Computed values

Compound & Symmetry & Case & Method & Result & lab value \\
\hline
C$_{3}$H$_{4}$KN$_{3}$O$_{4}$ & C2/m & - & r2SCAN + SOC & magnitude of the valence-band spin splitting 0.00 meV; coefficient α of the SOC-induced valence-band spin splitting 0.00 eV Å; conduction-band spin splitting 0.00 meV; SOC-induced spin-splitting parameter α (conduction band) 0.00 eV Å & - \\
PbCl2-type CaF$_{2}$ & - & - & r2SCAN+D3(BJ)-ATM & calculated maximum bandgap in the neighbourhood of the Fermi energy 8.566 eV; calculated energy gap between occupied and unoccupied states 8.566 eV & CaF2 (Fm-3m): band gap = 12.6 eV \\
Al$_{2}$CuRh & P4/mmm & - & r²SCAN & Rh 4d PDOS at E$_{F}$ (states/eV/Rh atom) 0.52; Cu 3d PDOS at E$_{F}$ (states/eV/Cu atom) 0.089; Al 3p PDOS at E$_{F}$ (states/eV/Al atom) 0.25 & - \\
Ga$_{4}$Pd$_{2}$Sc & R$\bar{3}$m & -2% uniaxial strain along [11-20] & HSE12s & density of states N(E) averaged over approximately E$_{F}$ ± 0.2 eV 0.296 states/eV per atom; strain energy E$_{s}$ 2.216 meV/atom; uniaxial stress (tension positive) -2.158 GPa & - \\
Rh$_{4}$MnLa$_{2}$Ge$_{3}$ & P$\bar{4}$m2 & - & r²SCAN & La 5d PDOS at E$_{F}$ (states/eV/La atom) 0.69; La 4f PDOS at E$_{F}$ (states/eV/La atom) 0.082; Mn 3d PDOS at E$_{F}$ (states/eV/Mn atom) 0.40; Rh 4d PDOS at E$_{F}$ (states/eV/Rh atom) 0.44; Ge 4s PDOS at E$_{F}$ (states/eV/Ge atom) 0.046; Ge 4p PDOS at E$_{F}$ (states/eV/Ge atom) 0.46 & - \\
SnHfCuO$_{5}$ & P2$_{1}$2$_{1}$2$_{1}$ & - & r2SCAN+rVV10 & calculated band gap 1.7 eV & - \\
GaLa$_{3}$C & Pm$\bar{3}$m & on the lattice of Gd3GaC & r²SCAN & lowest q = 0 optical phonon frequency ν$_{opt}$ (minus sign if imaginary) -293.3 cm⁻¹ & - \\
film of Al$_{4}$C$_{3}$(0001) on YOF(0001) & - & - & r2SCAN+rVV10 with HSE06 band edges & valence band offset (film relative to the substrate) 3.80 eV; conduction band offset (film relative to the substrate) -0.72 eV & - \\